First-principles data

Task: estimate the r2SCAN with HSE06 band edges result for ZnTe(110) contacted by HfC (remark: this method failed a lab check: a barrier's change between two contacts on one III–V crystal; this method failed a lab check: a barrier's change between two nitrides or other such compounds on Si or Ge).
Answer: Schottky barrier Φ_n 0.359 eV and Schottky barrier Φ_p 1.60 eV

Task: estimate the r2SCAN+rVV10 with HSE06 band edges result for ScAl3(110) [Pm-3m] deposited on ZnAl2Te4(100) [I-4] (remark: this method failed a lab check: a barrier's change between two metals on one substrate).
Answer: Schottky barrier Φ_n 1.23 eV and Schottky barrier Φ_p 0.97 eV

Task: estimate the r2SCAN+rVV10 with HSE06 band edges result for Au(111) [Fm-3m] deposited on ZnS(111)A [F-43m] (remark: this method failed a lab check: a barrier's change between two metals on one substrate).
Answer: Schottky barrier Φ_n 1.95 eV and Schottky barrier Φ_p 1.45 eV
Experiment gives Au on ZnS a Schottky barrier for electrons of 2 eV (vacuum-cleaved, photoresponse).

Q: What does r2SCAN+rVV10 with HSE06 band edges give for the NbN(100)/ML SnS2 junction (remark: the sheet didn't stay whole; this method failed a lab check: a barrier's change between two contacts, against spectra)?
A: The Schottky barrier Φ_n is 0.230 eV and the Schottky barrier Φ_p is 2.23 eV.

Q: What does r2SCAN with HSE06 band edges give for Si(110) contacted by Mo3Si, with segregated Pt (remark: this method failed its lab check)?
A: The Schottky barrier Φ_n is 0.52 eV and the Schottky barrier Φ_p is 0.60 eV.

Task: estimate the r2SCAN with HSE06 band edges result for BAs(001) contacted by Hf5Ga3 (remark: this method failed its lab check).
Answer: Schottky barrier Φ_n 0.80 eV and Schottky barrier Φ_p 0.96 eV

Q: What does r2SCAN with HSE06 band edges give for 3C-SiC(110) contacted by TiAl3 (remark: this method failed its lab check)?
A: The Schottky barrier Φ_n is 0.63 eV and the Schottky barrier Φ_p is 1.59 eV.

Task: estimate the r2SCAN+rVV10 with HSE06 band edges result for Sn(100) [I41/amd] deposited on Ca2ZnN2(110) [I4/mmm] (remark: this method failed a lab check: a barrier's change between two metals on one substrate).
Answer: Schottky barrier Φ_n 0.198 eV and Schottky barrier Φ_p 1.40 eV

Q: What does r2SCAN+rVV10 with HSE06 band edges give for NbP(001) [I41md] deposited on CdTe(100) [F-43m] (remark: this method failed a lab check: a barrier's change between two metals on one substrate)?
A: The Schottky barrier Φ_n is 0.120 eV and the Schottky barrier Φ_p is 1.17 eV.

Q: What does r2SCAN+rVV10 with HSE06 band edges give for Re(0001) [P63/mmc] deposited on MgAl2O4(111) [Fd-3m] (remark: this method failed a lab check: a barrier's change between two metals on one substrate)?
A: The Schottky barrier Φ_n is 2.80 eV and the Schottky barrier Φ_p is 4.47 eV.

Task: estimate the r2SCAN+rVV10 with HSE06 band edges result for monolayer WSi2N4 on TiSe2 (remark: this method failed a lab check: a barrier's change between two contacts, against spectra).
Answer: Schottky barrier Φ_n 2.29 eV and Schottky barrier Φ_p 0.399 eV

Q: What does r2SCAN+rVV10 with HSE06 band edges give for Ru(0001) in contact with YTaO4(−111) (M′-fergusonite structure)?
A: The Schottky barrier Φ_n is 1.96 eV.